First-principles data

Calculations on cubic PuSn₃ [Pm3̄m] with LDA (remark: not the ground state) yield a cell volume (Z = 1) of 93.92 Å³ and a volume per atom of 23.48 Å³.
With HSE06+D3, we obtain for monoclinic Sb₆Se₆Te₂S [Cm] a cell volume (Z = 2) of 840.5 Å³ and a volume per atom of 28.02 Å³.
Calculations on cubic Zr₄CoPd₄Sn₄ [P4̄3m] with r2SCAN yield a cell volume (13 atoms) of 261.8 Å³.
Calculations on HfSnGeSiO8 [Pmmm] with PBEsol yield a cell volume of 128.3 Å³, a number of formula units Z of 1 and a volume per atom of 10.69 Å³.
Calculations on orthorhombic La₂TiO₅ with r2SCAN yield a cell volume of 495.7 Å³, a number of atoms in the cell of 32 and a volume per atom of 15.49 Å³.
Calculations on K3ScCr2Se6 [C2/m] with r2SCAN yield a cell volume (24 atoms) of 585.4 Å³ and a volume per atom of 24.39 Å³.
Calculations on monoclinic CrMoPAs₃ [Cm] with r2SCAN yield a cell volume of 184.8 Å³ and a number of atoms in the cell of 12.
With r2SCAN, we obtain for AuAg2InSn [Fmm2] a cell volume (Z = 4) of 417.6 Å³.